Simulation summary

lead(II) tellurite [No. 76], Pb self-interstitial, in the growth that favours it most / r2SCAN with HSE06 band edges (remark: further charges may be stable) / formation energy at the VBM for charge state +4 -3.85 eV / formation energy at the VBM for charge state +3 -2.51 eV / formation energy at the VBM for charge state +2 -1.69 eV / formation energy at the VBM for charge state +1 1.23 eV / formation energy at the VBM for charge state 0 4.01 eV / formation energy at the VBM for charge state -1 6.92 eV